First-principles data

CaNi4As3 [P4/mmm, #123] was studied in r²SCAN, where its unit cell volume equals 121.0 Å³ and its number of formula units Z equals 1.

Within r²SCAN, Cu2HfTeS2 [C2/m, #12] is found to have a cell volume (Z = 4) of 536.4 Å³.

Within HSE06, BaVF6 [R-3, #148] is found to have a unit cell volume (hexagonal axes) of 343.4 Å³ and a number of formula units Z of 3.

1T-ZrS2 [P-3m1] was studied in rev-vdW-DF2, where its unit cell volume equals 67.16 Å³, its number of atoms in the cell equals 3 and its volume per atom equals 22.39 Å³.

Within r2SCAN+rVV10, orthorhombic SiP2 [Pbam] is found to have a volume of the conventional unit cell of 495.8 Å³ and a number of atoms in the cell of 24.

PAt3O4 [P4/nmm] was studied in r2SCAN+rVV10, where its volume of the unit cell (16 atoms) equals 449.4 Å³.

Within r²SCAN, Sc2Hf3N6 [C2/m] is found to have a unit cell volume of 277.2 Å³ and a number of atoms in the cell of 22.

Hf4RhHg [P4/mmm, #123] was studied in r²SCAN, where its conventional cell volume (Z = 1) equals 120.4 Å³.

Within r2SCAN+D4, HTeO2F [P212121, #19] is found to have a unit cell volume of 258.8 Å³ and a number of formula units Z of 4.

Within r2SCAN+rVV10, Tl2PdI4Cl2 [Pc, #7] is found to have a unit-cell volume (Z = 2) of 584.1 Å³.

Within r²SCAN, CsVBr6 [C2/m, #12] is found to have a unit cell volume of 577.9 Å³ and a number of atoms in the cell of 16.

La6NbNi [Pmma, #51] was studied in r²SCAN, where its cell volume V equals 519.5 Å³, its number of atoms in the cell equals 16 and its volume per atom equals 32.47 Å³.

ordered Hg0.5Zn0.5S0.75Se0.25 [P3m1, #156] was studied in Stillinger-Weber (force field), where its unit-cell volume equals 184.2 Å³ and its number of atoms in the cell equals 8.

HfSH2 [I4mm, #107] was studied in r²SCAN, where its cell volume (8 atoms) equals 92.78 Å³.

Within EAM (force field), NiAu2 [C2/m, #12] is found to have a unit cell volume (Z = 4) of 180.7 Å³ and a volume per atom of 15.06 Å³.

Within r²SCAN, ordered Sc3Ag2Al0.5In0.5 [I4/mmm, #139] is found to have a conventional cell volume (24 atoms) of 486.8 Å³.

Within SevenNet-0 (machine-learned potential), KMg2Zn2AsO3 [Amm2] is found to have a volume of the conventional unit cell of 325.4 Å³, a number of formula units Z of 2 and a volume per atom of 18.08 Å³.

Within SevenNet-0 (machine-learned potential), NbSTe [F-43m, #216] is found to have a unit cell volume of 1193 Å³ and a number of atoms in the cell of 48.

Cs3Ga3Sb2AsH3 [R3, #146] was studied in PBEsol, where its volume of the unit cell (hexagonal axes) equals 939.7 Å³, its number of atoms in the cell equals 36 and its volume per atom equals 26.10 Å³.

Ba4CuZn3Si19 [R3c, #161] was studied in r²SCAN, where its cell volume V (hexagonal axes, Z = 6) equals 3402 Å³.

La3Cu2Sn2 [Immm] was studied in MACE-MPA-0 (machine-learned potential), where its volume of the unit cell equals 388.6 Å³ and its number of atoms in the cell equals 14.

Within PBEsol, OsRuAl4 [C2/m] is found to have a unit cell volume of 165.2 Å³, a number of atoms in the cell of 12 and a volume per atom of 13.77 Å³.

CaCu2Ag2 [I4/mmm] was studied in PET-OMat-S (machine-learned potential), where its conventional cell volume equals 192.4 Å³, its number of formula units Z equals 2 and its volume per atom equals 19.24 Å³.

Eu4Sb2O [I4/mmm, #139] was studied in PBEsol, where its cell volume V equals 374.5 Å³ and its number of formula units Z equals 2.